DFT results

LDA gives SrCu2O3 (space group Cmmm, no. 65) a unit cell volume (12 atoms) of 150.6 Å³.
rVV10 predicts that 2H-WSe2 (space group P63/mmc) has a unit cell volume (6 atoms) of 128.3 Å³.
MS-B86bl predicts that HfPtNiZn (space group F-43m, no. 216) has a unit cell volume of 238.2 Å³ and a number of formula units Z of 4.
PET-OMat-S (machine-learned potential) predicts that GeVCSn (space group P3m1) has a unit cell volume (4 atoms) of 74.46 Å³.
PBEsol gives ZrTiSi2 (space group P21/m) a unit cell volume of 127.8 Å³ and a number of atoms in the cell of 8.
SOGGA11 predicts that cubic zirconium dioxide has a unit cell volume (Z = 4) of 130.4 Å³ and a volume per atom of 10.87 Å³.
LDA predicts that ordered PbS0.4Te0.6 (space group C2/m, no. 12) has a unit cell volume (20 atoms) of 576.5 Å³.
r²SCAN gives Mg2MnNi3 (space group P63/mmc, no. 194) a unit cell volume of 162.0 Å³ and a number of formula units Z of 2.
PBE predicts that FeCo2NiB4 (space group Pm, no. 6) has a unit cell volume (8 atoms) of 62.64 Å³ and a volume per atom of 7.830 Å³.
RPBE predicts that LaAgSb2 (space group P4/nmm) has a unit cell volume of 222.1 Å³ and a number of formula units Z of 2.
PBEsol gives Ba2Zn7Al (space group P-4m2, no. 115) a unit cell volume (Z = 1) of 212.7 Å³.
r2SCAN+rVV10 gives Ag2InGaTe2Se2 (space group C2, no. 5) a unit cell volume (16 atoms) of 461.8 Å³.
PBEsol predicts that Si4GePd3 (space group R3, no. 146) has a unit cell volume (hexagonal axes, 24 atoms) of 358.3 Å³ and a volume per atom of 14.93 Å³.
PBEsol gives NaCl-type strontium sulfide a unit cell volume of 213.5 Å³, a number of formula units Z of 4 and a volume per atom of 26.68 Å³.
r²SCAN gives MoPd2 (space group Immm, no. 71) a unit cell volume (Z = 2) of 89.15 Å³ and a volume per atom of 14.86 Å³.
r²SCAN predicts that Na2LiFeH6 (space group Fm-3m) has a unit cell volume (40 atoms) of 355.4 Å³.